* ordered PbSe0.5Te0.5 in Pmm2, +0.8% uniaxial strain along [010]: GFN1-xTB (tight binding) (remark: without LO-TO splitting) highest phonon wavenumber at q = 0 (without LO–TO splitting) 140 cm⁻¹
* InBa2TlO5 in Ima2: r2SCAN shifted to the HSE06 gap refractive index along the a axis at 589 nm 2.51, n (E ∥ b, λ = 589 nm) 2.24, refractive index along the c axis at 589 nm 2.22
* AuCu6Pt in P4/mmm: r²SCAN imaginary part of the interband dielectric function at 0.5 eV 59, imaginary part of the interband dielectric function at 0.75 eV 79, imaginary part of the interband dielectric function at 1 eV 39, imaginary part of the interband dielectric function at 1.25 eV 23, imaginary part of the interband dielectric function at 1.5 eV 21, imaginary part of the interband dielectric function at 2 eV 14
* Bi2Se3O9 in P21/c, interstitial oxygen: DD-RSH-CAM (remark: further charges may be stable) (0/2-) level relative to the valence band maximum 3.78 eV, (0/2-) level's depth below the conduction band minimum 2.08 eV
* Rh (100) contact to monolayer SnSe: r2SCAN+rVV10 (remark: the sheet didn't stay whole) energy per unit area to separate the interface into unrelaxed slabs 3.193 J m⁻², interlayer distance 1.951 Å, WF of the contact 5.201 eV, sheet-induced vacuum level shift -1.203 eV
* VCa3O4 in P2/c: HSE06 magnetic moment per atom 0.00 μB/atom
* TiGa2O5 in C2/c, electron carriers: r2SCAN + spin-orbit coupling maximum power factor per unit relaxation time (PF/τ) at 300 K 12 ×10¹⁰ W/(m K² s), maximum power factor per unit relaxation time (PF/τ) at 600 K 21 ×10¹⁰ W/(m K² s), maximum power factor per unit relaxation time (PF/τ) at 900 K 27 ×10¹⁰ W/(m K² s)
* amorphous Fe74B15W11: r²SCAN (remark: a learned potential made the glass) density 9.23 g/cm3